Computed values

With r2SCAN meta-GGA, we obtain for Ba2IrPdAl4 [Amm2] a states at the Fermi level per eV per atom of its element (Ba 5d) of 0.63, a states at the Fermi level per eV per atom of its element (Ir 5d) of 0.50, a states at the Fermi level per eV per atom of its element (Pd 4d) of 0.17 and a states at the Fermi level per eV per atom of its element (Al 3p) of 0.52.

With r²SCAN+rVV10, we obtain for bilayer CuBiP₂Se₆ (space group 148) a normal stiffness of 44.4 GPa/nm, a shear stiffness of 14.2 GPa/nm and a gap between the layers' outermost nuclei of 3.213 Å.

Calculations on KFe(HPO3)2 [P63mc] with r²SCAN+U and HSE06 yield a highest polar longitudinal frequency of 2561 cm-1.

Calculations on LaInN2 [R-3m] with r2SCAN meta-GGA yield a theoretical least direct gap of 2.18 eV.

With HSE06 hybrid DFT, we obtain for Si on As's site in LaAsO4 [I41/a] a transition level above valence band (0/-1) of 1.25 eV and a transition level below conduction band (0/-1) of 5.02 eV.

Calculations on Zr5Sn3Ge [P63/mcm] with r2SCAN meta-GGA yield a formation energy of -0.8 eV per atom.

With r2SCAN meta-GGA, we obtain for SnO [P2₁2₁2₁] a strongest infrared line of 438 cm-1, a strongest infrared line's intensity of 521 km/mol, a total infrared intensity of 2015 km/mol and a highest polar longitudinal frequency of 612 cm-1.

Calculations on TlNiPuS₃ [Cmcm] with r2SCAN meta-GGA yield an electrons per atom (filled shells, Tl 6s) of 1.9, a band centre from the Fermi level (filled shells, Tl 6s) of -4.89 eV, an electrons per atom (filled shells, Tl 6p) of 0.8, an electrons per atom (filled shells, Ni 3d) of 8.6, a band centre from the Fermi level (filled shells, Ni 3d) of -2.17 eV and an electrons per atom (filled shells, Pu 6d) of 2.4.

With r2SCAN meta-GGA, we obtain for KGdMo2O8 [P-1] a highest phonon frequency of 978 cm-1, a mean phonon frequency of 360 cm-1, a Debye temperature of the mean phonon frequency of 691 K, a widest phonon gap of 218 cm-1, a zero point energy of 66.9 meV/atom and an isochoric specific heat at 298 K of 0.441 J/(g K).

With HSE06 hybrid DFT, we obtain for Ba₂PtTe [Fm-3m] a theoretical least direct gap of 1.55 eV.

Calculations on LaZrSbO₆ [P312] with r²SCAN + SOC yield a valence spin splitting of 14 meV, a valence spin splitting coefficient α of 0.13 eV Å and a conduction spin splitting of 0.00 meV.

With r2SCAN meta-GGA, we obtain for TaV₅Rh₂ [P-4m2] an elastic constant (C11) of 442 GPa, an elastic constant (C12) of 132 GPa, an elastic constant (C13) of 127 GPa, an elastic constant (C33) of 432 GPa, an elastic constant (C44) of 90.2 GPa and an elastic constant (C66) of 92.4 GPa.

Calculations on KBa₂NpO₅ [Immm] with r2SCAN meta-GGA yield a distance to the next valence band of its spin of 0.30 eV.

Calculations on half-Heusler ZrCoSb [F-43m] with r2SCAN meta-GGA yield an elastic constant (C11) of 294 GPa, an elastic constant (C12) of 72.8 GPa and an elastic constant (C44) of 73.0 GPa.

With r2SCAN meta-GGA, we obtain for LaYIn₂ [P4/mmm] an absorption of a small sphere in water (400 to 700 nm) of 16 μm²/μm³ and an absorption of a small sphere in water (700 to 1350 nm) of 3.8 μm²/μm³.

Calculations on K₄Ge(P₂S₆)₂ [C2/c] with r²SCAN+rVV10 yield an electrons per atom (filled shells, S 3p) of 4.6 and a band centre from the valence band top (filled shells, S 3p) of -2.13 eV.

Calculations on N on P's site in 2-MnP4 [P-1] (site 2i at 0.4 0.3 0.96, in the growth that favours it most) with r²SCAN with HSE06 band edges yield a formation energy with Fermi level at valence band top (charge 0) of 2.29 eV, a formation energy with Fermi level at valence band top (charge -1) of 3.50 eV and a formation energy with Fermi level at valence band top (charge -2) of 4.82 eV.

Calculations on BaNi₂Bi₂ [I4/mmm] with r2SCAN meta-GGA yield a resistivity times mean free path along worst axis of 25.7 ×10⁻¹⁶ Ω m².

Calculations on RbCaAs [P4/nmm] with r²SCAN+rVV10 yield an energy above hull of 0.0 meV/atom, a cohesive energy of 3.08 eV/atom and a density of 3.23 g/cm³.

With r²SCAN+U+rVV10 shifted to the HSE06 gap, we obtain for K₂Mn₃Cl₈ [R-3m] a refractive index at long wavelengths of 1.68, an electronic permittivity of 2.82, a refractive index at 589 nm of 1.70, a birefringence at long wavelengths of 0.013, a birefringence at 589 nm of 0.014 and a Abbe number of 43.

Calculations on Rh(001) in contact with HfO₂(101) (tetragonal zirconia structure) with r²SCAN+rVV10 (remark: this method failed a lab check: a work of adhesion's change between two substrates) yield a work of separation of 1.64 J/m², a work of adhesion (at most twice the metal's surface energy) of 1.64 J/m² and a contact angle of 118 degrees.

Calculations on ordered Ga₀.₅Al₀.₅Se [I4/mcm] with MN12-SX yield a theoretical band gap of 1.2 eV.

With r2SCAN meta-GGA, we obtain for KYb(SO₄)₂ [P-1] an other spins edge below the valence band top of 0.03 eV and an other spins edge above the conduction band bottom of 6.02 eV.

Calculations on Sc₄S [R-3m] with r2SCAN meta-GGA yield a lowest optical phonon at the zone centre (negative if imaginary) of 82.84 cm⁻¹.

Calculations on LaAl₃(BO₃)₄ [R32] with r2SCAN meta-GGA yield an elastic constant (C11) of 391 GPa, an elastic constant (C12) of 203 GPa, an elastic constant (C13) of 105 GPa, an elastic constant (C33) of 244 GPa, an elastic constant (C44) of 74.1 GPa and an elastic constant (C14) of 19.4 GPa.

Calculations on CaZn₂Ga₄ [C2/m] with r2SCAN meta-GGA yield a plasma frequency of 5.07 eV, a rms Fermi velocity of 9.91 ×10⁵ m/s, a resistivity times mean free path of 20.1 ×10⁻¹⁶ Ω m², a lowest plasma frequency of 3.32 eV, a highest plasma frequency of 6.65 eV and a resistivity times mean free path along best axis of 12.1 ×10⁻¹⁶ Ω m².

With r2SCAN meta-GGA, we obtain for AuTaS₂ [P-6m2] a volume of 19 Å³ per atom.

Calculations on KGaCr₂O₈ [P-3] with r²SCAN shifted to the HSE06 gap yield a refractive index at 589 nm (across c) of 2.10 and a refractive index at 589 nm (along c) of 2.14.

With r2SCAN meta-GGA, we obtain for ordered Ba₀.₅Sr₀.₅NiO₃ [P-6m2] a net magnetic moment of 0.0 μB per atom.

With EV93, we obtain for a Sn atom occupying a Si lattice site (Sn_Si) in D03 Mn₃Si (on 1 of 8 sublattice sites) (remark: doubtful: the result may owe much to the strain of another method's geometry) a density of states within about 0.4 eV of the Fermi level of 0.685 states/eV per atom, a spin polarisation near the Fermi level of 90.00 % and a largest spin moment on one atom of 2.855 μB.

Calculations on ordered TaTe₁.₅Se₀.₅ [Cm] with r²SCAN+D4 yield a shear modulus of 25 GPa and a Young's modulus of 61 GPa.

Calculations on Ni2AuCd [P4/mmm] (+1% uniaxial strain along [100]) with HSE06 hybrid DFT yield a volume of 14 Å³ per atom.